Calculated properties

Compound & Symmetry & Method & Unit cell volume [Å³] & Number of atoms in the cell & Volume per atom [Å³] \\
\hline
BeHgS2 & P-4m2 & DFT (PBE) & 79.44 & 4 & 19.86 \\